Computed values

V3MoRu2 (P4/mmm, #123)
functional: DFT (r2SCAN)
shear modulus: 110 GPa
Young's modulus: 289 GPa
Poisson ratio: 0.31
density: 9.13 g/cm³
hydrostatic bulk modulus: 255 GPa
universal anisotropy index: 0.11

SnVF4 (C2/c)
functional: r2SCAN+U
shear modulus: 21.5 GPa
Young's modulus: 57.5 GPa
Poisson ratio: 0.34
density: 4.65 g/cm³
hydrostatic bulk modulus: 57.7 GPa
universal anisotropy index: 0.43

SnO (P31c, #159)
functional: r2SCAN+rVV10
shear modulus: 18 GPa
Young's modulus: 44 GPa

Sc3Mg8 (R-3m, #166)
functional: DFT (r2SCAN)
shear modulus: 30.8 GPa
Young's modulus: 75.6 GPa
Poisson ratio: 0.22
density: 2.20 g/cm³
hydrostatic bulk modulus: 45.8 GPa
universal anisotropy index: 2.3

AgPdF3 (P2_1/m, #11)
functional: DFT (r2SCAN)
shear modulus: 10.8 GPa
Young's modulus: 29.8 GPa
Poisson ratio: 0.38
density: 6.39 g/cm³
hydrostatic bulk modulus: 30.0 GPa
universal anisotropy index: 11

Y3Mg3Rh2Cu (P-62m)
functional: DFT (r2SCAN)
shear modulus: 28.7 GPa
Young's modulus: 76.6 GPa
Poisson ratio: 0.34
density: 5.42 g/cm³
hydrostatic bulk modulus: 77.9 GPa
universal anisotropy index: 0.40

Cs3As (P6_3cm, #185)
functional: r2SCAN+rVV10
shear modulus: 5.6 GPa
Young's modulus: 14.3 GPa
Poisson ratio: 0.29
density: 4.33 g/cm³
hydrostatic bulk modulus: 11.3 GPa
universal anisotropy index: 0.83

C14H18Cl2N2O2 (P-1)
functional: r2SCAN+rVV10
shear modulus: 8.2 GPa
Young's modulus: 21.2 GPa
Poisson ratio: 0.29
density: 1.52 g/cm³
hydrostatic bulk modulus: 14.3 GPa
universal anisotropy index: 4.6

Nb8InSb (R-3m)
functional: DFT (r2SCAN)
shear modulus: 50 GPa
Young's modulus: 136 GPa

LaCuAuSi2 (I-4m2, #119)
functional: DFT (r2SCAN)
shear modulus: 65.9 GPa
Young's modulus: 166 GPa
Poisson ratio: 0.26
density: 8.26 g/cm³
hydrostatic bulk modulus: 116 GPa
universal anisotropy index: 0.24

La2Ir4InSi3 (P-4m2)
functional: DFT (r2SCAN)
shear modulus: 53.9 GPa
Young's modulus: 146 GPa
Poisson ratio: 0.35
density: 11.2 g/cm³
hydrostatic bulk modulus: 165 GPa
universal anisotropy index: 0.28

C14H20FNOS (P2_1, #4)
functional: r2SCAN+rVV10
shear modulus: 5.0 GPa
Young's modulus: 13.1 GPa
Poisson ratio: 0.30
density: 1.35 g/cm³
hydrostatic bulk modulus: 11.0 GPa
universal anisotropy index: 0.44

MgGeAs2 (Pna21)
functional: DFT (r2SCAN)
shear modulus: 29 GPa
Young's modulus: 74 GPa

Ag2BeGeS4 (I-4)
functional: DFT (r2SCAN)
shear modulus: 22 GPa
Young's modulus: 60 GPa

Cs2Ta3Br9 (C2/m, #12)
functional: DFT (r2SCAN)
shear modulus: 3 GPa
Young's modulus: 7 GPa

Zr2V3Si4 (P2_1/c, #14)
functional: DFT (r2SCAN)
shear modulus: 123 GPa
Young's modulus: 299 GPa
Poisson ratio: 0.22
density: 5.55 g/cm³
hydrostatic bulk modulus: 176 GPa
universal anisotropy index: 0.10